First-principles data

T12-germanium | r2SCAN+rVV10 | unit-cell volume (12 atoms): 278.9 Å³ | volume per atom: 23.24 Å³